Simulation summary

Crystal & Space group & Theory & Volume of the conventional unit cell (hexagonal axes, 24 atoms) [Å³] \\
\hline
CoNi3GeSi3 & R3 & r2SCAN & 270.7 \\